Compound & Space group & experiment & Method & Wavenumber of the most intense infrared band [1/cm] & Integrated molar absorption coefficient of the strongest IR band [km/mol] & Total IR intensity [km/mol] & ω$_{LO}$,max [1/cm] \\
\hline
brownmillerite barium indate & - & - & r2SCAN meta-GGA & 273 & 829 & 5927 & 630 \\
SrP2 & P21/c & - & r2SCAN meta-GGA & 164 & 172 & 601 & 428 \\
orthorhombic zinc monoantimonide & - & - & r2SCAN meta-GGA & 191 & 79.8 & 306 & 202 \\
BaAgBiS3 & P21/m & - & r2SCAN+rVV10 and r2SCAN & 118 & 872 & 3048 & 270 \\
monetite (calcium hydrogen phosphate) & P1 & - & r2SCAN meta-GGA & 2520 & 1658 & 7655 & 2930 \\
alpha-lead orthovanadate & - & - & r2SCAN meta-GGA & 783 & 2485 & 12499 & 901 \\
Co(N$_{2}$H$_{5}$)$_{2}$(SO$_{4}$)$_{2}$ & P$\bar{1}$ & - & r2SCAN+U+rVV10 and HSE06 & 3165 & 2526 & 17186 & 3462 \\
YCuSeS & P3m1 & - & r2SCAN meta-GGA & 227 & 609 & 1277 & 345 \\
SrAgBiSe$_{3}$ & P2$_{1}$/m & - & r2SCAN+rVV10 and r2SCAN & 105 & 407 & 1748 & 184 \\
Ge3Sb2O9 & P63/m & - & r2SCAN+rVV10 and r2SCAN & 779 & 3808 & 10317 & 928 \\
KAlMo2O8 & P-3m1 & - & r2SCAN meta-GGA & 873 & 4270 & 9232 & 1011 \\
Sr$_{2}$YSbO$_{6}$ & R$\bar{3}$ & - & r2SCAN meta-GGA & 628 & 1867 & 7856 & 733 \\
YZr$_{4}$O$_{9}$ & P1 & - & r2SCAN and PBEsol+U & 383 & 2141 & 16917 & 677 \\
W$_{2}$SeS$_{3}$ & Pm & - & r2SCAN+rVV10 and r2SCAN & 367 & 8.02 & 30.2 & 429 \\
KFeF$_{4}$ (potassium tetrafluoroferrate(III)) & Cmcm & - & r2SCAN+U and HSE06 & 543 & 386 & 1814 & 635 \\
ZnInCrS$_{4}$ & Imma & - & r2SCAN and PBEsol+U & 296 & 632 & 2342 & 378 \\
trirutile cobalt tantalate & - & - & r2SCAN+U and HSE06 & 219 & 4041 & 13529 & 877 \\
Si (silicon) & C2/m & Si (Fd-3m): zone-centre LO phonon = 518 cm⁻¹ (300 K) & r2SCAN meta-GGA & 384 & 5.12 & 11.4 & 500 \\
Al2Si4O10(O2) & P-1 & - & r2SCAN+rVV10 and r2SCAN & 1045 & 2512 & 12496 & 1221 \\
Rb$_{4}$PbBr$_{6}$ & R$\bar{3}$c & - & r2SCAN+rVV10 and r2SCAN & 95 & 253 & 778 & 142 \\
AgAlTeS & I2$_{1}$2$_{1}$2$_{1}$ & - & r2SCAN+rVV10 and r2SCAN & 422 & 339 & 1294 & 455 \\
C$_{12}$H$_{18}$ & P$\bar{1}$ & - & r2SCAN+rVV10 and r2SCAN & 2988 & 166 & 990 & 3124 \\
K$_{4}$Ru(NO$_{2}$)$_{6}$ (potassium hexanitroruthenate(II)) & R$\bar{3}$ & - & r2SCAN meta-GGA & 1343 & 3713 & 9636 & 1389 \\
CoAs$_{2}$O$_{6}$ & P$\bar{3}$1m & - & PBEsol+U & 536 & 2900 & 6082 & 743 \\